crystal, symmetry, case, theory, remark, result
ScNb3O6, P6_322, (0001) surface plane, r²SCAN, -, electron work function 2.55 eV
MgPt(BO3)2, R-3, electrons as charge carriers, HSE06 with spin–orbit coupling, -, maximum S²σ/τ at room temperature 29 ×10¹⁰ W/(m K² s); maximum S²σ/τ at 600 K 32 ×10¹⁰ W/(m K² s); maximum S²σ/τ at 900 K 29 ×10¹⁰ W/(m K² s)
15R-SiC, R3m, "interstitial Si, in the growth that favours it most", r²SCAN with HSE06 band edges, further charges may be stable, defect formation energy with EF halfway between the VBM and CBM 7.77 eV
Ti4Ge(PO4)6, R3, -, r²SCAN+U, -, Ps 18.2 μC cm⁻²; upper limit of the energy barrier to polarisation reversal 14.5 meV/atom; polar well depth ΔE per atom (upper bound) 14.5 meV/atom; upper limit on the intrinsic ferroelectric switching field Esw 15.3 MV/cm; total-energy difference E(nonpolar reference) − E(polar) 14.5 meV/atom
Ba9La3Mg5Nb7O36, Pmm2, -, r²SCAN, -, E_hull 30 meV/atom; crystal binding energy relative to isolated atoms 6.34 eV atom⁻¹; mass density 6.16 g/cm³
CaCu2Sn2, C2/m, -, PET-MAD-S 1.6 (machine-learned potential), -, "isotropic shear modulus μ (Hill approximation) 28.40 GPa; Hill-averaged Young's modulus 74.42 GPa; VRH Poisson's ratio 0.310; speed of sound (longitudinal, polycrystalline) 4.028 km/s; speed of sound (shear waves, polycrystal) 2.113 km/s; Debye characteristic temperature from elastic data 254.5 K"
Mg2Cd3TeS4, I-4m2, point defect V_Mg, r²SCAN+rVV10 with HSE06 band edges, further charges may be stable, emission bandwidth at room temperature for electron capture by a center of charge -1 0.41 eV
LaCoBN, P4/nmm, -, r²SCAN, -, Vzz(La) 0.48 ×10²¹ V/m²; lanthanum electric field gradient (EFG) asymmetry parameter 0.00; modulus of the lanthanum nuclear quadrupole coupling e²Qq/h 2.37 MHz; highest nuclear quadrupole resonance frequency of lanthanum 0.509 MHz; Vzz(Co) 4.50 ×10²¹ V/m²; cobalt electric field gradient (EFG) asymmetry parameter 0.00